Calculated properties

Calculations on Mg3MnRu3Sb3O20 [Cmm2] with r²SCAN yield a volume of the unit cell of 642.6 Å³ and a number of atoms in the cell of 60.
Calculations on double perovskite La2ZnTiO6 with r²SCAN yield a unit cell volume (20 atoms) of 247.2 Å³ and a volume per atom of 12.36 Å³.
Calculations on Ti2N2O [Cmc2_1] with GGA-PBEsol yield a volume of the conventional unit cell of 325.4 Å³, a number of atoms in the cell of 20 and a volume per atom of 16.27 Å³.
Calculations on RhLi7 [Fm-3m] with GGA-PBEsol (remark: doubtful) yield a unit cell volume of 485.4 Å³ and a number of atoms in the cell of 32.